Computed values

With HSE06+SOC, we obtain for an InxAl1−xSb (x = 0.5)/InAs1−xSbx (x = 0.6875) heterostructure, (110) orientation, at the in-plane lattice constant of InAs0.3125Sb0.6875 (remark: a layer has next to no gap) a CBM of InAs0.3125Sb0.6875 relative to In0.5Al0.5Sb of -0.891 eV, a VBM of In0.5Al0.5Sb relative to InAs0.3125Sb0.6875 of -0.074 eV, a theoretical bandgap of In0.5Al0.5Sb of 0.899 eV and a theoretical bandgap of InAs0.3125Sb0.6875 of -0.066 eV.